Compound & Symmetry & Method & Result \\
\hline
C$_{13}$H$_{24}$N$_{2}$O & P2/c & r2SCAN+rVV10 & cell volume V (80 atoms) 600.0 Å³ \\
KBa$_{2}$Bi$_{3}$O$_{9}$ & P$\bar{3}$m1 & WC & cell volume V (15 atoms) 247.3 Å³ \\